compound  symmetry  theory  refractive indices for light polarised (across c)  refractive indices for light polarised (along c)
hexagonal BaAl2O4  P63  r²SCAN  1.691  1.692
Nb<sub>3</sub>SBr<sub>7</sub>  P3m1  r²SCAN  2.639  2.216